{"formula": "C14H14Mn2N2O16P2", "sg": "P-1, triclinic", "xc": "r²SCAN+rVV10", "bulk over shear modulus": 3.00, "longitudinal sound speed [km/s]": 4.99, "transverse sound speed [km/s]": 2.40, "mean sound speed [km/s]": 2.70, "Debye temperature [K]": 376, "minimum lattice thermal conductivity [W/(m K)]": 1.2}
{"formula": "Cs5SnP3", "sg": "C2/m, monoclinic", "xc": "Boltzmann equation in r²SCAN", "share of the lattice thermal conductivity that is tunnelling between modes at 300 K by the Boltzmann equation in r2SCAN [%]": 29.00, "ratio of the best direction's lattice thermal conductivity to the worst's at 300 K by the Boltzmann equation in r2SCAN": 1.20, "lattice thermal conductivity in its worst direction at 300 K by the Boltzmann equation in r2SCAN [W/(m K)]": 0.31, "mean width of the phonons, as a share of their frequency, at 300 K by the Boltzmann equation in r2SCAN [%]": 4.50, "mean lattice thermal conductivity in r2SCAN at 300 K [W/(m K)]": 0.34}
{"formula": "Ba2SrPt (010)", "sg": "Pnna, orthorhombic", "case": "top layer Sr, then Ba and, on the other side, top layer Ba, then Pt", "xc": "r2SCAN meta-GGA", "mean surface energy [J/m²]": 0.42, "mean tensile surface stress averaged over directions [N/m]": 0.1}
{"formula": "C16H16O2S", "sg": "P-1, triclinic", "xc": "r²SCAN+rVV10 shifted to the HSE06 gap", "refractive index at long wavelengths": 1.83, "electronic permittivity": 3.33, "refractive index at 589 nm": 1.89, "birefringence at long wavelengths": 0.273, "birefringence at 589 nm": 0.326, "Abbe number": 16}
{"formula": "Ge5As2Te8", "sg": "P-3m1, trigonal", "xc": "HSE06 hybrid DFT", "calculated band gap [eV]": 0.24}
{"formula": "Na5AgAs2", "sg": "R-3m, rhombohedral", "xc": "PET-OMat-S+D3(BJ) (machine-learned potential)", "volume [Å³ per atom]": 22.6}
{"formula": "Rb3AlO3", "sg": "C2/m, monoclinic", "xc": "r2SCAN meta-GGA", "electronic permittivity": 2.77, "ionic permittivity": 5.94, "refractive index": 1.66, "birefringence": 0.025, "reflectance below the gap": 0.062, "electronic polarisability [Å³ per formula unit]": 12.0}
{"formula": "Sr3Al3Ge2SbO14", "sg": "P321, trigonal", "case": "antimony vacancy", "xc": "r²SCAN with HSE06 band edges", "remark": "further charges may be stable", "unpaired electrons (charge -5)": 0.00}
{"formula": "CoPd5Si3", "sg": "I-4m2, tetragonal", "xc": "HSE06 hybrid DFT", "volume [Å³ per atom]": 14.5}
{"formula": "diindium pentatelluride (In2Te5)", "sg": "C2/m, monoclinic", "xc": "r²SCAN+SOC", "remark": "The undoped crystal's own electrons and holes change the coefficient by 10 μV/K or more up to 10¹⁹ per cm³ at 900 K, and the second set's often at heavier doping and lower temperature too. Those values hang on the gap, and on giving electrons and holes the same relaxation time. r2SCAN usually makes a gap too narrow", "undoped conductivity over relaxation time (best conducting, 600 K) [×10¹⁸ per Ω m s]": 0.0029, "undoped conductivity over relaxation time (best conducting, 900 K) [×10¹⁸ per Ω m s]": 0.079, "undoped conductivity over relaxation time (second, 600 K) [×10¹⁸ per Ω m s]": 0.0028, "undoped conductivity over relaxation time (second, 900 K) [×10¹⁸ per Ω m s]": 0.073, "undoped conductivity over relaxation time (third, 600 K) [×10¹⁸ per Ω m s]": 0.0014, "undoped conductivity over relaxation time (third, 900 K) [×10¹⁸ per Ω m s]": 0.040}
{"formula": "LaAuTe2", "sg": "Pbcm, orthorhombic", "xc": "r²SCAN and r²SCAN+rVV10", "static permittivity": 21.0}
{"formula": "Li3Ag2Ge3", "sg": "Pn-3m", "xc": "r2SCAN meta-GGA", "mean Bader charge (Li) [e]": 0.87, "mean Bader charge (Ag) [e]": -0.47, "mean Bader charge (Ge) [e]": -0.55}
{"formula": "Rh(001) on LiYF4(101) (scheelite structure)", "xc": "r²SCAN+rVV10", "remark": "this method failed a lab check: a work of adhesion's change between two substrates", "work of separation [J/m²]": 0.60, "work of adhesion (at most twice the metal's surface energy) [J/m²]": 0.60, "contact angle [degrees]": 144}
{"formula": "Dy2Rh3Ge5", "sg": "Ibam", "xc": "r2SCAN meta-GGA", "plasma frequency [eV]": 2.61, "rms Fermi velocity [×10⁵ m/s]": 3.33, "resistivity times mean free path [×10⁻¹⁶ Ω m²]": 26.4, "lowest plasma frequency [eV]": 2.35, "highest plasma frequency [eV]": 2.85, "resistivity times mean free path along best axis [×10⁻¹⁶ Ω m²]": 23.3}
{"formula": "Cr3O8", "sg": "C2/m, monoclinic", "xc": "r²SCAN+U+rVV10", "energy above hull [meV/atom]": 99, "density [g/cm³]": 3.45}
{"formula": "AgZn4Al", "sg": "C2/c", "xc": "r2SCAN meta-GGA", "remark": "metallic, and in good metals electrons carry most of the heat", "bulk over shear modulus": 2.16, "longitudinal sound speed [km/s]": 3.98, "transverse sound speed [km/s]": 2.13, "mean sound speed [km/s]": 2.38, "Debye temperature [K]": 284, "minimum lattice thermal conductivity [W/(m K)]": 0.74}
{"formula": "Ti5Mn4Cu", "sg": "P4/mmm", "case": "(110) surface, 6.3 Å film", "xc": "DFT (PBEsol)", "remark": "doubtful", "surface energy [J/m²]": 2.58}
{"formula": "ordered Sn0.5Ge1.5C3", "sg": "I-4m2, tetragonal", "xc": "GFN1-xTB (tight binding)", "calculated smallest direct gap [eV]": 0.385}
{"formula": "ordered Ba0.25Sr0.5Ca0.25Se", "sg": "P2/m, monoclinic", "case": "-1% [100] uniaxial strain", "xc": "PET-OMAD-S+D3(BJ) (machine-learned potential)", "lowest optical phonon at the zone centre (negative if imaginary) [cm⁻¹]": 60.17}
{"formula": "Li2MnI4", "sg": "I-42m, tetragonal", "xc": "r²SCAN+U+rVV10", "Curie Weiss temperature [K]": -3.4}
{"formula": "Ti6IrHg", "sg": "Pm-3, cubic", "xc": "r2SCAN meta-GGA", "mean Bader basin volume (Ti) [Å³]": 12.5, "mean Bader basin volume (Ir) [Å³]": 29.1, "mean Bader basin volume (Hg) [Å³]": 27.1}
{"formula": "GaAlO3", "sg": "Pna2_1, orthorhombic", "xc": "r²SCAN+rVV10", "hydrostatic piezoelectric coefficient [pC/N]": 0.8, "least principal strain coefficient in a field along the polar axis [pC/N]": -1.5, "largest piezoelectric shear coefficient [pC/N]": 5.2, "largest coupling of a shear thickness vibration [%]": 1.6}
{"formula": "MnVP2O7", "sg": "C2", "case": "at 300 K", "xc": "r²SCAN+U", "cubic forces at classical thermal displacements percent of harmonic": 14, "tunnelling percent of conductivity": 17}
{"formula": "CsPmIn2Br6", "sg": "R3, rhombohedral", "xc": "r²SCAN+rVV10", "energy of formation [eV per atom]": -1.52}
{"formula": "Sr2NiCuSb2", "sg": "P-6m2, hexagonal", "xc": "r2SCAN meta-GGA", "superconducting temperature at other mu star (0.10) [K]": 0.00, "superconducting temperature at other mu star (0.16) [K]": 0.00}
{"formula": "YRh3Al2", "sg": "P6/mmm, hexagonal", "xc": "r²SCAN+SOC", "energy of formation [eV per atom]": -0.95}
{"formula": "ZrMnZn3Hg", "sg": "R3m, rhombohedral", "xc": "SevenNet-l3i5 (machine-learned potential)", "elastic constant C44 [GPa]": 31.14, "highest zone-centre vibration of the computed cell [cm⁻¹]": 280.6, "Poisson's ratio (Hill average)": 0.340, "longitudinal speed of sound in a polycrystal [km/s]": 3.863, "transverse speed of sound in a polycrystal [km/s]": 1.901, "elastic Debye temperature [K]": 245.6}
{"formula": "Cu2CdSnTe2S2", "sg": "Fmm2, orthorhombic", "case": "aluminum atom occupying a tin lattice site", "xc": "r²SCAN+rVV10 with HSE06 band edges", "transition level above valence band (0/-1) [eV]": 0.03, "transition level below conduction band (0/-1) [eV]": 0.53}
{"formula": "Y2Zn5Si", "sg": "Cmcm, orthorhombic", "xc": "r2SCAN meta-GGA", "colour CIELAB (L*)": 77, "colour CIELAB (a*)": 4, "colour CIELAB (b*)": 2, "colour CIELAB (C*)": 5}
{"formula": "Ca4Bi2O9", "sg": "P-3c1, trigonal", "case": "at 300 kelvin", "xc": "r2SCAN meta-GGA", "frequency below which heat is carried in 100 nm grains (50%) [cm-1]": 63, "frequency below which heat is carried in 100 nm grains (90%) [cm-1]": 197}
{"formula": "MgNiPt2O6", "sg": "Cmmm", "case": "at 300 K", "xc": "r²SCAN+U", "lattice thermal conductivity [W/(m K)]": 31, "isotopically pure lattice thermal conductivity [W/(m K)]": 32, "lattice thermal conductivity in 100 nm grains [W/(m K)]": 14, "lattice thermal diffusivity [mm²/s]": 11, "isochoric heat capacity [MJ/(m³ K)]": 2.78, "heat capacity weighted anharmonic linewidth percent of frequency": 1.3}
{"formula": "SrAu2Zn", "sg": "R-3m, rhombohedral", "xc": "optPBE-vdW", "elastic constant C13 [GPa]": 37.10, "elastic constant C33 [GPa]": 62.17, "elastic constant C44 [GPa]": 22.31, "Drude plasma energy (mean over directions) [eV]": 5.747, "Drude plasma energy (in the basal plane) [eV]": 6.607, "Drude plasma energy (along c) [eV]": 3.433}